Calculations on Os (0001) deposited on LaAlO3 (10−10) with r2SCAN+rVV10 with HSE06 band edges yield an n-type barrier height of 2.18 eV.
Calculations on monolayer GeS on Ga(010) with r2SCAN+rVV10 with HSE06 band edges (remark: the sheet didn't stay whole; this method failed a lab check: a barrier's change between two contacts, against spectra) yield an n-type barrier height of 0.961 eV and a p-type barrier height of 1.438 eV.
Calculations on the Rh/GaAs (100) interface with r2SCAN with HSE06 band edges (remark: this method failed a lab check: a barrier's change between two contacts on one III–V crystal; this method failed a lab check: a barrier's change between two nitrides or other such compounds on Si or Ge) yield an n-type barrier height of 0.687 eV and a p-type barrier height of 0.539 eV. When Rh on GaAs is measured, the Schottky barrier for electrons is 0.9 eV ((100) face, n-type, air-exposed surface, interfacial reaction likely).
Calculations on Hf3AlN (021) on a NaBr (100) substrate with r2SCAN+rVV10 with HSE06 band edges (remark: this method failed a lab check: a barrier's change between two metals on one substrate) yield an n-type barrier height of 0.859 eV and a p-type barrier height of 4.48 eV.
With r2SCAN with HSE06 band edges, we obtain for the ScIr/O-terminated diamond (111) interface (remark: this method failed its lab check) an n-type barrier height of 4.36 eV and a p-type barrier height of 0.94 eV.
With r2SCAN+rVV10 with HSE06 band edges, we obtain for CuAl2 (101) on a ZnCl2 (100) substrate, lattice match 2 (remark: this method failed a lab check: a barrier's change between two metals on one substrate) an n-type barrier height of 2.13 eV and a p-type barrier height of 3.44 eV.
With r2SCAN+rVV10 with HSE06 band edges, we obtain for Ag (111) deposited on ZnGa2O4 (001) an n-type barrier height of 1.20 eV.
Calculations on the PdBi2/AlGaN2 (000-1) interface with r2SCAN with HSE06 band edges (remark: this method failed its lab check) yield an n-type barrier height of 2.82 eV and a p-type barrier height of 1.37 eV.